When Co2NbSn (No. 225) is calculated with DFT-r2SCAN, the real part ε1 of the complex permittivity for 633 nm light is 40 and the imaginary dielectric function ε2(633 nm) is 19.
We ran r2SCAN+SOC on Cu3TaTe2Se2 (Cmm2) and found that its undoped Seebeck coefficient at 900 K is 238 uV/K.
We ran rev-vdW-DF2 on ordered ZrS0.8Se1.2 (No. 156) and found that its V/N is 24.0 Å^3/atom.
We ran HISS on Cs2V2Br5Cl (Amm2) (remark: not the ground state) and found that its V/N is 32.6 Å^3/atom.
When C10H13Cl2NO4 (No. 2) is calculated with r2SCAN+rVV10, the occupation n_2p per N atom is 3.7, the DOS-weighted average of E − E_VBM over occupied N 2p states is -7.80 eV, the occupation n_3p per Cl atom is 5.0 and the DOS-weighted average of E − E_VBM over occupied Cl 3p states is -3.59 eV.
We ran DFT-r2SCAN on CoPt9Zn2 (No. 123) and found that its C11 is 319 GPa, its C12 is 206 GPa, its C13 is 199 GPa, its C33 is 320 GPa, its C44 is 105 GPa and its C66 is 105 GPa.
We ran DFT-r2SCAN on MgMo2Rh3 (No. 123) (remark: metallic, and in good metals electrons carry most of the heat) and found that its B/G is 1.86, its longitudinal wave speed cL is 5.97 km s⁻¹, its shear-wave speed cs is 3.34 km s⁻¹, its Debye-averaged speed of sound is 3.72 km s⁻¹, its T_Debye is 453 K and its minimum lattice thermal conductivity is 1.2 W/(m·K).
We ran r2SCAN+rVV10 on AgZnGaTe3 (No. 8) and found that its C44 is 23.7 GPa, its C55 is 20.8 GPa, its C66 is 13.8 GPa, its C15 is -0.9 GPa, its C25 is -5.4 GPa and its C35 is 8.3 GPa.
We ran r2SCAN+rVV10 on C9H8ClCoN3O3 (Cc) and found that its magnetic moment is 0.12 μ_B/atom.
When NiMnIn2O6 (P21/c) is calculated with r2SCAN+U, the average on-site force constant of Ni is 220 N/m, the average on-site force constant of Mn is 456 N/m, the average on-site force constant of In is 228 N/m and the average on-site force constant of O is 204 N/m.
We ran r2SCAN+rVV10 on KNa3Al4Se6 (No. 12) and found that its theoretical Eg^dir is 2.52 eV.
We ran DFT-r2SCAN on MoSBr (No. 216) and found that its ΔEf is -0.92 eV per atom.
When LiCd2InTe2Se2 (No. 42) is calculated with DFT-HSE06, the highest Gamma-point phonon wavenumber of the calculated cell is 306.2 cm-1 and the excess enthalpy over a mechanical mixture of I-42m LiCd2InTe4 and I-42m LiCd2InSe4 is 12.48 meV per atom.
We ran r2SCAN+rVV10 shifted to the HSE06 gap on C14H8N6O4Pb (P21212) and found that its index of refraction along a at a wavelength of 589 nm is 2.22, its refractive index at 589 nm for light polarized along b is 2.24 and its refractive index at 589 nm for light polarized along c is 1.76.
We ran r2SCAN+rVV10 on an InPO4 (001) (Cmcm)/MoSe2 (0001) (P6_3/mmc) stack and found that its minimum atom–atom distance between film and substrate is 2.77 Å.
When RuMo2Se4 (No. 2) is calculated with an optimally tuned hybrid (PBE-based, with a spin-orbit correction), the theoretical difference between the minimum direct gap and the fundamental gap with the optimally tuned hybrid functional is 0.00 eV.